zinc peroxide (Pa-3) by PBEsol -> volume of the unit cell 115.4 Å³, number of atoms in the cell 12
fcc vanadium dihydride by PBE -> unit cell volume (12 atoms) 74.70 Å³
LiAgGaBO4 (I-4) by r²SCAN -> cell volume 161.5 Å³, number of atoms in the cell 16, volume per atom 10.10 Å³
CuHf2Se4Br (P-3m1) by HSE06+D3 -> unit-cell volume 371.8 Å³, number of formula units Z 2
L12 LaPb3 (Pm-3m) by LDA -> cell volume V (Z = 1) 113.0 Å³
SrCa5HfO8 (strontium calcium hafnium oxide) (Immm) by MACE-MPA-0 (machine-learned potential) -> unit-cell volume (Z = 2) 458.0 Å³
InGaAl2S6 (indium gallium aluminum sulfide) (R3) by MACE-MPA-0 (machine-learned potential) -> cell volume V (hexagonal axes) 573.2 Å³, number of atoms in the cell 30, volume per atom 19.11 Å³
Mg2Ni (C2/m) by HSE06 -> conventional cell volume 99.48 Å³, number of formula units Z 2, volume per atom 16.58 Å³
CaAl2Sb2O7 (R32) by r²SCAN -> unit cell volume (hexagonal axes) 546.1 Å³, number of formula units Z 3
Hf2NbSn intermetallic (Cmcm) by PET-OMat-S (machine-learned potential) -> volume of the conventional unit cell 332.0 Å³, number of atoms in the cell 16
SrRhGe (strontium rhodium germanide) (P2_13) by r²SCAN -> unit cell volume (Z = 4) 285.5 Å³, volume per atom 23.79 Å³
niobium pentoxide (Pbam) by MACE-MPA-0 (machine-learned potential) -> unit-cell volume 248.1 Å³, number of atoms in the cell 14, volume per atom 17.72 Å³
CdInSbS (Cm) by MACE-MPA-0 (machine-learned potential) -> cell volume V (8 atoms) 249.9 Å³, volume per atom 31.24 Å³
Ti2Mo5Bi2 intermetallic (I4/mmm) by rev-vdW-DF2 -> conventional cell volume 339.7 Å³, number of formula units Z 2
MoTi2C (molybdenum titanium carbide) (Cmcm) by r²SCAN -> cell volume V (16 atoms) 210.6 Å³
AgInGa2As2S2 (Pmc2_1) by HSE06 -> volume of the unit cell 381.1 Å³, number of formula units Z 2
KNaTe (potassium sodium telluride) (Pnma) by r²SCAN+rVV10 -> cell volume V (Z = 4) 398.3 Å³, volume per atom 33.19 Å³
BaIn2O4 (barium indium oxide) (Pnma) by r²SCAN+rVV10 -> unit cell volume (Z = 4) 393.4 Å³, volume per atom 14.05 Å³
SrZrAu2 intermetallic (P4/mmm) by PET-OMat-S (machine-learned potential) -> unit cell volume (Z = 1) 95.78 Å³
LiCa2AsO (P4/mmm) by PBEsol+D3 -> conventional cell volume 86.23 Å³, number of formula units Z 1, volume per atom 17.25 Å³
Sr3HfTi2O9 (P4/mmm) by PBE -> unit cell volume (15 atoms) 194.3 Å³
C4H9NO4S (Pc) by SevenNet-l3i5+D3(BJ) (machine-learned potential) -> unit cell volume 362.5 Å³, number of formula units Z 2, volume per atom 9.539 Å³
Ca6SnPbNF (F-43m) by SevenNet-0 (machine-learned potential) -> unit cell volume 968.5 Å³, number of formula units Z 4, volume per atom 24.21 Å³
ZrV2CrC4 (zirconium vanadium chromium carbide) (R3m) by MACE-MPA-0 (machine-learned potential) -> unit-cell volume (hexagonal axes, Z = 3) 232.7 Å³
Sc3AlO (scandium aluminum oxide) (Pm-3m) by PBEsol -> unit cell volume 81.57 Å³, number of atoms in the cell 5, volume per atom 16.31 Å³
SrRuRhAs2 (strontium ruthenium rhodium arsenide) (I-4m2) by PBEsol -> unit cell volume 193.6 Å³, number of formula units Z 2, volume per atom 19.36 Å³
body-centered cubic vanadium by MEAM (force field) -> cell volume V 27.85 Å³, number of atoms in the cell 2, volume per atom 13.92 Å³
Rb2UTaS6 (rubidium uranium tantalum sulfide) (R-3m) by r²SCAN+rVV10 -> volume of the conventional unit cell (hexagonal axes) 1605 Å³, number of formula units Z 6
YScTi2Ge2 (P4mm) by r²SCAN -> volume of the unit cell (6 atoms) 119.5 Å³, volume per atom 19.92 Å³
Y3Pd2In3 intermetallic (Cmcm) by r²SCAN -> cell volume 758.4 Å³, number of formula units Z 4
KCa4Sb3 (P4/mmm) by MACE-MPA-0 (machine-learned potential) -> conventional cell volume 307.8 Å³, number of atoms in the cell 8, volume per atom 38.47 Å³
MoPt7 intermetallic (P-6m2) by SevenNet-l3i5 (machine-learned potential) -> unit-cell volume (8 atoms) 125.4 Å³